Simulation summary

Crystal; Space group; Functional; Result
Rh3 Ta1; R-3m; mBEEF; "volume of the unit cell (hexagonal axes) 169.5 Å³; number of atoms in the cell 12; volume per atom 14.12 Å³"
P2 Ru2 Yb1; I4/mmm; GGA-PBEsol; volume of the unit cell (10 atoms) 152.2 Å³
Hf1 O2; Pa-3; GGA-PBEsol; "volume of the unit cell (Z = 4) 136.4 Å³; volume per atom 11.36 Å³"
Mo2MnCr2Fe; C2/m; GGA-PBEsol; volume of the unit cell (Z = 2) 146.7 Å³